{"formula": "La2Co2In2C", "sg": "C2/m", "xc": "r²SCAN", "g(EF) [per eV per atom]": 0.65}
{"formula": "Tl2AgPbBr6", "sg": "P21/c", "xc": "r²SCAN+rVV10", "g(EF) [per eV per atom]": 0.24}
{"formula": "La2Ni3RhSn4", "sg": "No. 115", "xc": "r²SCAN", "g(EF) [per eV per atom]": 0.55}
{"formula": "MnNiSb6", "sg": "C2/m", "xc": "r²SCAN", "g(EF) [per eV per atom]": 0.44}
{"formula": "La3CTe2", "sg": "No. 15", "xc": "r²SCAN+rVV10", "g(EF) [per eV per atom]": 0.43}
{"formula": "CaCu3Al2", "sg": "No. 191", "xc": "r²SCAN", "g(EF) [per eV per atom]": 0.35}
{"formula": "K2AgEuCl6", "sg": "No. 166", "xc": "r²SCAN+rVV10", "g(EF) [per eV per atom]": 0.34}
{"formula": "Hf4Nb2Sn3C3", "sg": "C2/c", "xc": "r²SCAN", "g(EF) [per eV per atom]": 0.37}
{"formula": "Mg3Ni2Si", "sg": "Fd-3m", "xc": "r²SCAN", "g(EF) [per eV per atom]": 0.42}
{"formula": "ScIr2Al", "sg": "P4/mmm", "xc": "r²SCAN", "g(EF) [per eV per atom]": 0.11}
{"formula": "LaPd4Ag2", "sg": "No. 139", "xc": "r²SCAN", "g(EF) [per eV per atom]": 0.41}
{"formula": "NiRuRhPt", "sg": "No. 119", "xc": "r²SCAN", "g(EF) [per eV per atom]": 0.95}